DFT results

DFT-LDA gives CdZn2S3 [P3m1, no. 156] (+0.8% biaxial strain in the (11-20) plane) an average electron effective mass of 0.15 mₑ.

r2SCAN meta-GGA gives Ba2Sr6Ca [C2/m, no. 12] a magnetic moment of 0.06 Bohr magnetons per atom.

r2SCAN+rVV10 and r2SCAN predicts that SnGeS2 [Pmn21, no. 31] (remark: signs depend on the cell's orientation) has a piezoelectric charge constant (d15) of 15.7 pC/N, a piezoelectric charge constant (d24) of -4.2 pC/N, a piezoelectric charge constant (d31) of -3.5 pC/N, a piezoelectric charge constant (d32) of -7.3 pC/N and a piezoelectric charge constant (d33) of 21.4 pC/N.

r2SCAN shifted to the HSE06 gap predicts that Rb3ThF7 [Cm] has a long-wavelength refractive index of 1.42, an ε∞ of 2.02, a real refractive index (589 nm) of 1.43, a Δn (long-wavelength limit) of 0.005, a 589 nm birefringence of 0.005 and a V-number of 90.

r2SCAN+rVV10 gives Cs2CeAg2Te4 [C2/m, no. 12] a m*h,b of 0.40 mₑ and an effective mass of holes in the a direction of 3.8 mₑ.

r2SCAN with spin–orbit coupling predicts that electrons in Sr3Be2O5 [P21/c] has a Seebeck coefficient (1e+18 cm⁻³ doping, 900 K) of -538 μV K⁻¹, a Seebeck coefficient (1e+19 cm⁻³ doping, 900 K) of -341 μV K⁻¹ and a Seebeck coefficient (1e+20 cm⁻³ doping, 900 K) of -160 μV K⁻¹.

r2SCAN meta-GGA predicts that Ta7Nb8C16Bi [P-1] has an E_f of -0.43 eV per atom.

DFT (PBEsol) predicts that Fe3PbSi2 [P-6m2] has a K0 of 153 GPa.